Hf2AlC MAX phase (space group P63/mmc)
functional: r²SCAN
total magnetic moment: 0.00 μB per formula unit

NiTiO3 (space group Imm2)
functional: r2SCAN+U
total magnetic moment: 0.00 μB per formula unit

cubic CrFe2Al (space group F-43m, cubic)
functional: PBEsol
remark: doubtful
total magnetic moment: 2.67 μB per formula unit

monoclinic Tl7MoP8O16F16 (space group C2/m, monoclinic)
functional: r2SCAN+rVV10
total magnetic moment: 0.00 μB per formula unit

orthorhombic Rb2Te3 (space group Pnma, orthorhombic)
functional: r2SCAN+rVV10
total magnetic moment: 0.00 μB per formula unit

tetragonal Sr2RuNbO6 (space group I4/m, tetragonal)
functional: PBE
total magnetic moment: 1.0 μB per formula unit

BeAlF5 (space group P4/n)
functional: r²SCAN
total magnetic moment: 0.00 μB per formula unit

RbLiF2 (space group C2/c)
functional: PBE
total magnetic moment: 0.00 μB per formula unit

CsCl-type YbAg
functional: PBE
total magnetic moment: 0.00 μB per formula unit

triclinic CaIr4Sn2Sb9As (space group P1, triclinic)
functional: r2SCAN+rVV10
total magnetic moment: 0.00 μB per formula unit

monoclinic OsSbSe (space group P2_1/c, monoclinic)
functional: r2SCAN+rVV10
total magnetic moment: 0.00 μB per formula unit

CsCeCuS3 (space group Cmcm)
functional: r2SCAN+rVV10
total magnetic moment: 0.00 μB per formula unit

tetragonal K3NpO2F5 (space group I4_1/a, tetragonal)
functional: r2SCAN+U
total magnetic moment: 1.00 μB per formula unit

orthorhombic AcIr3B2 (space group Cmcm, orthorhombic)
functional: r²SCAN
total magnetic moment: 0.00 μB per formula unit

cubic NbFe2 (space group Fd-3m, cubic)
functional: r²SCAN
total magnetic moment: 4.44 μB per formula unit

monoclinic CaIrReO6 (space group P2_1, monoclinic)
functional: r2SCAN+rVV10
total magnetic moment: 0.00 μB per formula unit